First-principles data

AlAs0.9375P0.0625/Al0.625Ga0.375As on Al0.9375Ga0.0625As(001); HSE06 with spin–orbit coupling; conduction-band edge of Al₀.₆₂₅Ga₀.₃₇₅As above that of AlAs₀.₉₃₇₅P₀.₀₆₂₅ 0.237 eV; valence-band edge of AlAs₀.₉₃₇₅P₀.₀₆₂₅ above that of Al₀.₆₂₅Ga₀.₃₇₅As -0.245 eV; calculated E_g(AlAs₀.₉₃₇₅P₀.₀₆₂₅) 1.969 eV; calculated E_g(Al₀.₆₂₅Ga₀.₃₇₅As) 1.961 eV
Ba₂F₂OSe₂V₂ [I4/mmm, #139], [100] axis strained uniaxially by -1.5%; r²SCAN (remark: not the ground state; without LO-TO splitting); highest phonon wavenumber at q = 0 (without LO–TO splitting) 402 1/cm
In₂La₆NO [Fm-3m, #225]; r2SCAN+rVV10; orbital-resolved DOS at E_F for La 5d (eV⁻¹ per La atom) 0.55; orbital-resolved DOS at E_F for La 4f (eV⁻¹ per La atom) 0.060; orbital-resolved DOS at E_F for In 5s (eV⁻¹ per In atom) 0.001; orbital-resolved DOS at E_F for In 5p (eV⁻¹ per In atom) 0.084; orbital-resolved DOS at E_F for O 2p (eV⁻¹ per O atom) 0.024; orbital-resolved DOS at E_F for N 2p (eV⁻¹ per N atom) 0.022
KScF4 [C2/m], holes; r2SCAN with spin–orbit coupling (remark: The holes are so heavy that they may hop rather than move in bands, which the calculation assumes); absolute Seebeck coefficient S(T = 900 K) at doping level N = 1e+18 cm⁻³ 894 μV K⁻¹; absolute Seebeck coefficient S(T = 900 K) at doping level N = 1e+19 cm⁻³ 696 μV K⁻¹; absolute Seebeck coefficient S(T = 900 K) at doping level N = 1e+20 cm⁻³ 497 μV K⁻¹; absolute Seebeck coefficient S(T = 900 K) at doping level N = 1e+21 cm⁻³ 298 μV K⁻¹
Fe5Co [Cmmm]; r²SCAN; formation energy -0.09 eV/atom
Si₂CN₄(100)/cubic CdSe(110) stack; r2SCAN+rVV10; ideal work of separation 0.612 J/m^2; minimum atom–atom distance between film and substrate 2.23 Å; interfacial dipole 0.212 eV
YSeF [P21/m], interstitial Y, in the growth that favours it most; r2SCAN with HSE06 band edges; formation energy with the Fermi level at midgap 2.43 eV
Ba2OTe [P4/nmm], -3% biaxial strain in the (001) plane; GGA-PBEsol; hole eff. mass (directional harmonic avg.) 0.416 m0; median optical transition energy 5.288 eV; energy relative to the unstrained structure 20.12 meV atom⁻¹; mean in-plane stress (negative in compression) -3.567 GPa
Ca₃OSi [Imma, #74]; GGA-PBEsol (remark: without LO-TO splitting); highest phonon wavenumber at q = 0 (without LO–TO splitting) 389 1/cm
Ni₂Se (010) [Cmcm, #63]; r²SCAN; work function φ 4.83 eV
AgAu₂Sr₅ [I4/mcm, #140]; r²SCAN; formation energy -0.51 eV/atom
Al₃GdO₈Pb₂ [Pn-3m, #224]; r²SCAN; K_0 108 GPa
Pd₃Pt₁₂Zn [P4/mmm, #123]; r²SCAN; average volume per atom 15.1 Å^3/atom
Al₃BiIn₂Sb₄ (20-25) [R3m, #160]; r2SCAN+rVV10; surface energy 0.70 J/m^2
UPb [I41/amd]; r²SCAN; 6p orbital population per Pb atom (occupied states) 2.5; normalized first moment of the occupied Pb 6p projected density of states about E_F -2.04 eV
CaSO3 [P21/m]; r²SCAN; energy above the convex hull 101 meV atom⁻¹; crystal binding energy relative to isolated atoms 5.01 eV/atom; density 3.18 g/cc
Fr3LaCl6 [P42/m]; r2SCAN+rVV10; V_zz at the La nucleus -3.44 ×10²¹ V/m²; La quadrupolar asymmetry parameter η_Q 0.24; absolute value of the nuclear quadrupole coupling constant of lanthanum 17.1 MHz; highest La NQR frequency 3.65 MHz
cubic potassium manganese trichloride; r2SCAN+U; formation energy -1.89 eV/atom; vs measured: KMnCl3 (phase not stated): formation enthalpy -223.4 kcal/mol (298 K, solution calorimetry)
Mn5Ga3 [Cmmm]; r²SCAN; single-crystal elastic constant C44 76.6 GPa; single-crystal elastic constant C55 88.4 GPa; single-crystal elastic constant C66 82.7 GPa
MgMnCrS4 [C2/c]; r²SCAN; net magnetization 0.00 μB/atom
AgF₆Po [Fm-3m, #225]; r²SCAN; density of electronic states at ε_F 0.17 per eV per atom
CuHfS₃Tl [Cmcm, #63]; HSE06; calculated electronic band gap 1.74 eV
Y2Co3Al [P63/mmc]; r²SCAN; orbital-resolved DOS at E_F for Y 4d (eV⁻¹ per Y atom) 0.43; orbital-resolved DOS at E_F for Co 3d (eV⁻¹ per Co atom) 0.67; orbital-resolved DOS at E_F for Al 3p (eV⁻¹ per Al atom) 0.44
AgBaGaGe₂ [I-4m2, #119]; r²SCAN; ρλ along the worst axis 36.5 ×10⁻¹⁶ Ω m²